First-principles data

| Compound | Space group | Functional | Result |
|---|---|---|---|
| MnTiN2 | I41/amd | r²SCAN | magnitude of CQ(Ti) 8.68 MHz; max. NQR freq. (Ti) 1.86 MHz; zz component of the N electric-field-gradient tensor in its principal axis system 2.36 ×10²¹ V/m²; asymmetry parameter of the electric field gradient at N 0.88; magnitude of CQ(N) 1.16 MHz; max. NQR freq. (N) 1.13 MHz |
| AlBa3GaGe2 | Imm2 | r²SCAN | magnitude of CQ(Al) 3.12 MHz; max. NQR freq. (Al) 0.877 MHz |
| Sr2Pd4GaSn3 | P-4m2 | r²SCAN | magnitude of CQ(Ga) 6.37 MHz; max. NQR freq. (Ga) 3.19 MHz |
| C17H15N3OS | P-1 | r2SCAN+rVV10 | magnitude of CQ(S) 38.2 MHz; max. NQR freq. (S) 20.8 MHz |
| HfMoRhTi | P4mm | r²SCAN | magnitude of CQ(Mo) 4.92 MHz; max. NQR freq. (Mo) 1.48 MHz; zz component of the Rh electric-field-gradient tensor in its principal axis system -6.66 ×10²¹ V/m²; asymmetry parameter of the electric field gradient at Rh 0.00 |
| Cu2GaZr2 | Immm | r²SCAN | magnitude of CQ(Cu) 11.5 MHz; max. NQR freq. (Cu) 5.92 MHz; zz component of the Ga electric-field-gradient tensor in its principal axis system 2.33 ×10²¹ V/m²; asymmetry parameter of the electric field gradient at Ga 0.20; magnitude of CQ(Ga) 9.65 MHz; max. NQR freq. (Ga) 4.86 MHz |
| AlCrSi | Fdd2 | r²SCAN | magnitude of CQ(Al) 7.04 MHz; max. NQR freq. (Al) 2.11 MHz; zz component of the Si electric-field-gradient tensor in its principal axis system -2.12 ×10²¹ V/m²; asymmetry parameter of the electric field gradient at Si 0.33 |
| C5H5BrCuIN2 | P21/c | r2SCAN+rVV10 | magnitude of CQ(I) 373 MHz; max. NQR freq. (I) 103 MHz; zz component of the Br electric-field-gradient tensor in its principal axis system 76.3 ×10²¹ V/m²; asymmetry parameter of the electric field gradient at Br 0.05; magnitude of CQ(Br) 570 MHz; max. NQR freq. (Br) 285 MHz |
| KRbS4W | P21/m | r2SCAN+rVV10 | magnitude of CQ(K) 1.92 MHz; max. NQR freq. (K) 1.10 MHz; zz component of the W electric-field-gradient tensor in its principal axis system -3.28 ×10²¹ V/m²; asymmetry parameter of the electric field gradient at W 0.86 |
| Cr4GeInN2 | P-6m2 | r²SCAN | magnitude of CQ(Ge) 73.0 MHz; max. NQR freq. (Ge) 12.2 MHz; zz component of the N electric-field-gradient tensor in its principal axis system 0.13 ×10²¹ V/m²; asymmetry parameter of the electric field gradient at N 0.00; magnitude of CQ(N) 0.064 MHz; max. NQR freq. (N) 0.048 MHz |
| SrZn2Ti2O7 | Imm2 | r²SCAN | magnitude of CQ(Zn) 13.2 MHz; max. NQR freq. (Zn) 3.58 MHz; zz component of the Ti electric-field-gradient tensor in its principal axis system -4.51 ×10²¹ V/m²; asymmetry parameter of the electric field gradient at Ti 0.97; magnitude of CQ(Ti) 26.9 MHz; max. NQR freq. (Ti) 5.19 MHz |
| Co2CuPd6 | P-6m2 | r²SCAN | magnitude of CQ(Cu) 8.29 MHz; max. NQR freq. (Cu) 4.14 MHz |